DFT results

Within the Bethe-Salpeter equation (on r2SCAN's bands), CaMg2N2 in P-3m1 (gap: G0W0) is found to have an E_b^BSE (lowest singlet exciton) of 0.124 eV, an E(first bright exciton) − E(S_1) of 0.000 meV and an energy difference ΔE between the first non-dark singlet state and the lowest singlet state of 0.000 meV.

Within the Bethe-Salpeter equation (on r2SCAN's bands), RbZnCl3 in Cmcm (gap: G0W0) is found to have an E_b^BSE (lowest singlet exciton) of 1.185 eV, an E(first bright exciton) − E(S_1) of 24 meV, an energy difference ΔE between the first non-dark singlet state and the lowest singlet state of 24 meV, a total oscillator strength density of the lowest-lying bright exciton of 1.96 per nm³, a f_osc (first bright exciton, optimal polarization) of 5.9 per nm³ and an exciton singlet–triplet splitting of 277.9 meV.